First-principles data

| formula | space group | theory | lowest Γ-point phonon frequency excluding acoustic modes (imaginary reported as negative) [1/cm] |
|---|---|---|---|
| rhombohedral LaScIn$_{2}$O$_{6}$ | R$\bar{3}$ | optPBE-vdW | 104.5 |
| tetragonal TaRhPtPd | I$\bar{4}$m2 | SevenNet-0 (machine-learned potential) | 50.03 |
| TaS2H | R3m | rVV10 | 245.8 |
| tetragonal Sc$_{4}$In$_{2}$O | I4/mmm | MACE-MPA-0 (machine-learned potential) | 79.63 |